{"compound": "Ba2Pd6InBi", "space_group": "C2/m", "method": "r2SCAN", "mean Bader charge (Ba) [e]": 1.35, "mean Bader charge (Pd) [e]": -0.51, "mean Bader charge (In) [e]": 0.41, "mean Bader charge (Bi) [e]": -0.02}
{"compound": "BaIrAl6", "space_group": "P4/mmm, no. 123", "method": "r2SCAN", "mean Bader charge (Ba) [e]": 1.07, "mean Bader charge (Ir) [e]": -4.40, "mean Bader charge (Al) [e]": 0.56}
{"compound": "Sr2Pd3Bi3", "space_group": "Immm, no. 71", "method": "r²SCAN+rVV10", "mean Bader charge (Sr) [e]": 1.43, "mean Bader charge (Pd) [e]": -0.63, "mean Bader charge (Bi) [e]": -0.33}
{"compound": "SrCu2Zn4", "space_group": "I4/mmm, no. 139", "method": "r2SCAN", "mean Bader charge (Sr) [e]": 1.25, "mean Bader charge (Cu) [e]": -0.21, "mean Bader charge (Zn) [e]": -0.21}
{"compound": "C19H12N2O2S", "space_group": "P-1, no. 2", "method": "r²SCAN+rVV10", "mean Bader charge (C) [e]": 0.02, "mean Bader charge (H) [e]": 0.07, "mean Bader charge (O) [e]": -0.50, "mean Bader charge (N) [e]": -0.53, "mean Bader charge (S) [e]": 0.78}
{"compound": "Zr7Te", "space_group": "Fm-3m, no. 225", "method": "r2SCAN", "mean Bader charge (Zr) [e]": 0.21, "mean Bader charge (Te) [e]": -1.47}
{"compound": "MgNiGa", "space_group": "Imma, no. 74", "method": "r2SCAN", "mean Bader charge (Mg) [e]": 1.58, "mean Bader charge (Ni) [e]": -0.96, "mean Bader charge (Ga) [e]": -0.62}
{"compound": "Ag2ZnBr4", "space_group": "I-42m, no. 121", "method": "r²SCAN+rVV10", "mean Bader charge (Ag) [e]": 0.48, "mean Bader charge (Zn) [e]": 1.02, "mean Bader charge (Br) [e]": -0.50}
{"compound": "Sc4Ge2O", "space_group": "I4/mmm, no. 139", "method": "r2SCAN", "mean Bader charge (Sc) [e]": 1.51, "mean Bader charge (Ge) [e]": -2.26, "mean Bader charge (O) [e]": -1.52}
{"compound": "BaAlSn2", "space_group": "Cmcm", "method": "r2SCAN", "mean Bader charge (Ba) [e]": 1.27, "mean Bader charge (Al) [e]": 0.87, "mean Bader charge (Sn) [e]": -1.07}
{"compound": "HfNiPdZn", "space_group": "I-4m2, no. 119", "method": "r2SCAN", "mean Bader charge (Hf) [e]": 1.63, "mean Bader charge (Ni) [e]": -0.57, "mean Bader charge (Pd) [e]": -1.01, "mean Bader charge (Zn) [e]": -0.04}
{"compound": "Hf5Ge2Si2", "space_group": "Cmce", "method": "r2SCAN", "mean Bader charge (Hf) [e]": 1.37, "mean Bader charge (Ge) [e]": -1.71, "mean Bader charge (Si) [e]": -1.71}
{"compound": "samarium(III) metaphosphate", "space_group": "C2221, no. 20", "method": "r2SCAN", "mean Bader charge (Sm) [e]": 2.40, "mean Bader charge (P) [e]": 3.90, "mean Bader charge (O) [e]": -1.57}
{"compound": "CrZnAl2", "space_group": "I4/mmm, no. 139", "method": "r2SCAN", "mean Bader charge (Cr) [e]": 0.00, "mean Bader charge (Zn) [e]": -0.55, "mean Bader charge (Al) [e]": 0.27}
{"compound": "Mg2In7", "space_group": "P-31m, no. 162", "method": "r2SCAN", "mean Bader charge (Mg) [e]": 1.38, "mean Bader charge (In) [e]": -0.39}
{"compound": "KNF5", "space_group": "C2/m, no. 12", "method": "r²SCAN+rVV10", "mean Bader charge (K) [e]": 0.91, "mean Bader charge (N) [e]": 0.91, "mean Bader charge (F) [e]": -0.36}
{"compound": "Bi2Te2O5(TeO3)2", "space_group": "P21/c", "method": "r2SCAN", "mean Bader charge (Bi) [e]": 2.07, "mean Bader charge (Te) [e]": 2.39, "mean Bader charge (O) [e]": -1.25}
{"compound": "Ru2ZrAl", "space_group": "P4/mmm, no. 123", "method": "r2SCAN", "mean Bader charge (Ru) [e]": -1.66, "mean Bader charge (Zr) [e]": 1.56, "mean Bader charge (Al) [e]": 1.76}
{"compound": "Ba2Zn3", "space_group": "Cmcm", "method": "r2SCAN", "mean Bader charge (Ba) [e]": 1.09, "mean Bader charge (Zn) [e]": -0.72}
{"compound": "Ag5Sb", "space_group": "P-62m, no. 189", "method": "r2SCAN", "mean Bader charge (Ag) [e]": 0.00, "mean Bader charge (Sb) [e]": 0.02}
{"compound": "KTlCl4", "space_group": "I41/a, no. 88", "method": "r²SCAN+rVV10", "mean Bader charge (K) [e]": 0.87, "mean Bader charge (Tl) [e]": 1.37, "mean Bader charge (Cl) [e]": -0.56}
{"compound": "La2GeAt2", "space_group": "R-3m, no. 166", "method": "r²SCAN+rVV10", "mean Bader charge (La) [e]": 1.61, "mean Bader charge (Ge) [e]": -1.92, "mean Bader charge (At) [e]": -0.65}
{"compound": "LaCu8Al4", "space_group": "I4/mmm, no. 139", "method": "r2SCAN", "mean Bader charge (La) [e]": 1.43, "mean Bader charge (Cu) [e]": -0.68, "mean Bader charge (Al) [e]": 1.00}
{"compound": "Y2NiPt2", "space_group": "Immm, no. 71", "method": "r2SCAN", "mean Bader charge (Y) [e]": 1.72, "mean Bader charge (Ni) [e]": -0.32, "mean Bader charge (Pt) [e]": -1.56}